DFT results

| compound | symmetry | theory | result |
|---|---|---|---|
| Ta3Cr8Ga | P3m1 | r2SCAN meta-GGA | ε″ (interband, 3 eV) 25; ε″ (interband, 5 eV) 12 |
| Mn<sub>4</sub>AuAlC<sub>2</sub> | No. 187 | r2SCAN meta-GGA | ε″ (interband, 0.5 eV) 59; ε″ (interband, 0.75 eV) 68; ε″ (interband, 1 eV) 43; ε″ (interband, 1.25 eV) 32; ε″ (interband, 1.5 eV) 27; ε″ (interband, 2 eV) 24 |
| Sr2CuZn7 | P-4m2 | r2SCAN meta-GGA | ε″ (interband, 3 eV) 6.0; ε″ (interband, 5 eV) 4.3 |
| Zr<sub>3</sub>PdPt<sub>2</sub>ZnGa<sub>2</sub> | No. 38 | r2SCAN meta-GGA | ε″ (interband, 0.5 eV) 21; ε″ (interband, 0.75 eV) 25; ε″ (interband, 1 eV) 26; ε″ (interband, 1.25 eV) 23; ε″ (interband, 1.5 eV) 23; ε″ (interband, 2 eV) 29 |
| SrCoZn<sub>3</sub> | No. 221 | r2SCAN meta-GGA | ε″ (interband, 0.5 eV) 22; ε″ (interband, 0.75 eV) 13; ε″ (interband, 1 eV) 17; ε″ (interband, 1.25 eV) 19; ε″ (interband, 1.5 eV) 21; ε″ (interband, 2 eV) 16 |
| La<sub>6</sub>CoZn<sub>2</sub> | No. 189 | r2SCAN meta-GGA | ε″ (interband, 0.5 eV) 91; ε″ (interband, 0.75 eV) 82; ε″ (interband, 1 eV) 67; ε″ (interband, 1.25 eV) 45; ε″ (interband, 1.5 eV) 35; ε″ (interband, 2 eV) 23 |
| ErPt | No. 62 | r2SCAN meta-GGA | ε″ (interband, 3 eV) 15; ε″ (interband, 5 eV) 8.5 |
| TiRh<sub>4</sub>Zn<sub>3</sub> | No. 123 | r2SCAN meta-GGA | ε″ (interband, 0.5 eV) 29; ε″ (interband, 0.75 eV) 38; ε″ (interband, 1 eV) 25; ε″ (interband, 1.25 eV) 23; ε″ (interband, 1.5 eV) 22; ε″ (interband, 2 eV) 24 |
| LiZrSe2 | P-3m1 | r2SCAN meta-GGA | ε″ (interband, 3 eV) 2.9; ε″ (interband, 5 eV) 10 |
| Y<sub>2</sub>PtSe | No. 63 | r2SCAN meta-GGA | ε″ (interband, 3 eV) 7.7; ε″ (interband, 5 eV) 8.4 |
| Sr2CaAg6 | P6/mmm | r2SCAN meta-GGA | ε″ (interband, 0.5 eV) 45; ε″ (interband, 0.75 eV) 11; ε″ (interband, 1 eV) 6.9; ε″ (interband, 1.25 eV) 17; ε″ (interband, 1.5 eV) 19; ε″ (interband, 2 eV) 11 |
| Rb<sub>2</sub>Cu<sub>2</sub>ZrSe<sub>4</sub> | No. 12 | r²SCAN+rVV10 | ε″ (interband, 0.5 eV) 0.58; ε″ (interband, 0.75 eV) 0.29; ε″ (interband, 1 eV) 1.1; ε″ (interband, 1.25 eV) 1.2; ε″ (interband, 1.5 eV) 4.0; ε″ (interband, 2 eV) 7.5 |
| MgRh<sub>3</sub>B | No. 38 | r2SCAN meta-GGA | ε″ (interband, 3 eV) 10; ε″ (interband, 5 eV) 6.4 |
| Mg<sub>3</sub>PdCu<sub>2</sub>In<sub>3</sub> | No. 189 | r2SCAN meta-GGA | ε″ (interband, 0.5 eV) 140; ε″ (interband, 0.75 eV) 96; ε″ (interband, 1 eV) 53; ε″ (interband, 1.25 eV) 32; ε″ (interband, 1.5 eV) 20; ε″ (interband, 2 eV) 22 |
| Er<sub>2</sub>Ni<sub>2</sub>Ga | No. 71 | r2SCAN meta-GGA | ε″ (interband, 0.5 eV) 58; ε″ (interband, 0.75 eV) 40; ε″ (interband, 1 eV) 29; ε″ (interband, 1.25 eV) 29; ε″ (interband, 1.5 eV) 21; ε″ (interband, 2 eV) 17 |
| Ba2GeSe | Cmcm | r²SCAN+rVV10 | ε″ (interband, 3 eV) 7.3; ε″ (interband, 5 eV) 4.8 |
| Y2Mg2Ge3 | C2/m | r2SCAN meta-GGA | ε″ (interband, 3 eV) 12; ε″ (interband, 5 eV) 9.1 |
| Au<sub>5</sub>In | No. 155 | r2SCAN meta-GGA | ε″ (interband, 3 eV) 7.2; ε″ (interband, 5 eV) 4.6 |
| CaMg<sub>2</sub>Ag<sub>2</sub>Sn<sub>2</sub> | No. 166 | r2SCAN meta-GGA | ε″ (interband, 0.5 eV) 8.5; ε″ (interband, 0.75 eV) 3.3; ε″ (interband, 1 eV) 5.3; ε″ (interband, 1.25 eV) 10; ε″ (interband, 1.5 eV) 16; ε″ (interband, 2 eV) 21 |
| NbCo<sub>2</sub>B<sub>4</sub> | No. 71 | r2SCAN meta-GGA | ε″ (interband, 3 eV) 14; ε″ (interband, 5 eV) 12 |
| Ba2AuS3 | Immm | r²SCAN+rVV10 | ε″ (interband, 3 eV) 2.9; ε″ (interband, 5 eV) 5.0 |
| Sr3Pd2Bi4 | C2/m | r²SCAN+rVV10 | ε″ (interband, 0.5 eV) 18; ε″ (interband, 0.75 eV) 13; ε″ (interband, 1 eV) 15; ε″ (interband, 1.25 eV) 15; ε″ (interband, 1.5 eV) 16; ε″ (interband, 2 eV) 20 |
| Ca<sub>2</sub>Ni<sub>2</sub>Ge<sub>2</sub>N | No. 12 | r2SCAN meta-GGA | ε″ (interband, 0.5 eV) 45; ε″ (interband, 0.75 eV) 35; ε″ (interband, 1 eV) 26; ε″ (interband, 1.25 eV) 17; ε″ (interband, 1.5 eV) 13; ε″ (interband, 2 eV) 9.8 |
| YRh<sub>4</sub>In<sub>6</sub> | No. 121 | r2SCAN meta-GGA | ε″ (interband, 3 eV) 12; ε″ (interband, 5 eV) 6.9 |
| TiPd<sub>2</sub>Bi | No. 123 | r2SCAN meta-GGA | ε″ (interband, 3 eV) 15; ε″ (interband, 5 eV) 12 |
| Mo<sub>2</sub>BC (molybdenum borocarbide) | No. 63 | r2SCAN meta-GGA | ε″ (interband, 3 eV) 18; ε″ (interband, 5 eV) 11 |
| Mg<sub>2</sub>Ag<sub>3</sub>Sn<sub>2</sub> | No. 71 | r2SCAN meta-GGA | ε″ (interband, 3 eV) 13; ε″ (interband, 5 eV) 2.7 |
| Al<sub>5</sub>Ge | No. 65 | r2SCAN meta-GGA | ε″ (interband, 0.5 eV) 193; ε″ (interband, 0.75 eV) 107; ε″ (interband, 1 eV) 77; ε″ (interband, 1.25 eV) 51; ε″ (interband, 1.5 eV) 42; ε″ (interband, 2 eV) 30 |
| EuMn2P2 | P-3m1 | r2SCAN meta-GGA | ε″ (interband, 0.5 eV) 11; ε″ (interband, 0.75 eV) 6.0; ε″ (interband, 1 eV) 8.1; ε″ (interband, 1.25 eV) 6.1; ε″ (interband, 1.5 eV) 5.6; ε″ (interband, 2 eV) 8.3 |
| ScPdGa<sub>3</sub> | No. 221 | r2SCAN meta-GGA | ε″ (interband, 0.5 eV) 40; ε″ (interband, 0.75 eV) 30; ε″ (interband, 1 eV) 26; ε″ (interband, 1.25 eV) 32; ε″ (interband, 1.5 eV) 33; ε″ (interband, 2 eV) 21 |
| NiRh<sub>2</sub>B<sub>2</sub> | No. 15 | r2SCAN meta-GGA | ε″ (interband, 0.5 eV) 65; ε″ (interband, 0.75 eV) 40; ε″ (interband, 1 eV) 32; ε″ (interband, 1.25 eV) 30; ε″ (interband, 1.5 eV) 25; ε″ (interband, 2 eV) 23 |
| Au2AlSn2 | Cmc21 | r2SCAN meta-GGA | ε″ (interband, 3 eV) 13; ε″ (interband, 5 eV) 5.4 |